Calculated properties

| formula | space group | method | result |
|---|---|---|---|
| monoclinic HfCu₂Li₂Te₄ | C2/m | r2SCAN+rVV10 | average Bader volume of Li 4.2 Å^3; average Bader volume of Cu 14.6 Å^3; average Bader volume of Hf 14.8 Å^3; average Bader volume of Te 39.7 Å^3 |
| tetragonal SnPt₉Mn₂ | P4/mmm | r2SCAN | average Bader volume of Mn 9.6 Å^3; average Bader volume of Pt 16.9 Å^3; average Bader volume of Sn 13.3 Å^3 |
| Hf2SnC | R3m | r2SCAN | average Bader volume of Hf 14.1 Å^3; average Bader volume of Sn 27.3 Å^3; average Bader volume of C 14.0 Å^3 |
| Heusler MnFe₂Ge | - | r2SCAN | average Bader volume of Fe 11.6 Å^3; average Bader volume of Mn 10.8 Å^3; average Bader volume of Ge 14.6 Å^3 |
| trigonal CuPtRh | P3m1 | r2SCAN | average Bader volume of Rh 14.0 Å^3; average Bader volume of Pt 16.1 Å^3; average Bader volume of Cu 11.1 Å^3 |
| tetragonal RuFeHfSc | P4mm | r2SCAN | average Bader volume of Sc 10.6 Å^3; average Bader volume of Hf 13.8 Å^3; average Bader volume of Fe 19.1 Å^3; average Bader volume of Ru 22.3 Å^3 |
| hexagonal Nb₆InTe₈ | P6̄ | r2SCAN | average Bader volume of In 30.5 Å^3; average Bader volume of Nb 16.2 Å^3; average Bader volume of Te 30.5 Å^3 |
| Hf2MoAl | P4/mmm | r2SCAN | average Bader volume of Hf 15.9 Å^3; average Bader volume of Mo 22.9 Å^3; average Bader volume of Al 18.9 Å^3 |